First-principles data

Ni3Pr7 (No. 186) by BEEF-vdW (remark: 4f moments left out) => magnetic moment 0.00 μB per formula unit
GaNi3Lu2 (No. 166) by r2SCAN => magnetic moment 0.00 μB per formula unit
Hg3Al2Se6 (R3) by r2SCAN => magnetic moment 0.00 μB per formula unit
AlKCs2F6 (No. 1) by r2SCAN => magnetic moment 0.00 μB per formula unit
SrMnO4B (No. 62) by r²SCAN+U => magnetic moment 4.00 μB per formula unit
Al5AgS8 (No. 5) by r²SCAN+rVV10 => magnetic moment 0.00 μB per formula unit
Fe5CaO8 (No. 119) by r²SCAN+U => magnetic moment 16.00 μB per formula unit
Pt14CrNb (No. 2) by r2SCAN (remark: another spin order may be lower) => magnetic moment 2.43 μB per formula unit
CuLiO2 (No. 227) by r²SCAN+U+rVV10 => magnetic moment 2.0 μB per formula unit
Sr2Sn (Fm-3m) by r2SCAN => magnetic moment 0.00 μB per formula unit
GaIn2As3 (No. 119) by r²SCAN+rVV10 => magnetic moment 0.00 μB per formula unit
Ba2AgC12Bi2 (No. 51) by r²SCAN+rVV10 => magnetic moment 0.00 μB per formula unit
NaCu6O8 (Pmn21) by r2SCAN => magnetic moment 1.00 μB per formula unit
FeMgO2 (No. 166) by PBEsol (remark: another spin order may be lower) => magnetic moment 4.0 μB per formula unit
Pb2Rh2U (No. 139) by HISS => magnetic moment 0.00 μB per formula unit
Zn10Ru2Gd (No. 63) by PBE+U (remark: another spin order may be lower) => magnetic moment 7.64 μB per formula unit